Formula, Space group, Functional, Remark, Electron band mass [m_0]
tetragonal YScAl2N4, No. 119, optB86b-vdW, doubtful, 0.37
Sr4SnTe5, I4, r²SCAN+rVV10, -, 0.25
HgPdF5, C2/c, DFT (r2SCAN), -, 1.70
triclinic BeZnSn2Sb3P, No. 1, DFT (r2SCAN), -, 0.18
triclinic ZnCd4S3Te2, No. 1, DFT (PBEsol), -, 0.09
trigonal NaCaLaH6, No. 143, DFT (r2SCAN), -, 1.30
CoVSe3, Ama2, r²SCAN+rVV10, -, 3.10
monoclinic Ag2HgGeSeS3, No. 8, DFT (r2SCAN), -, 0.12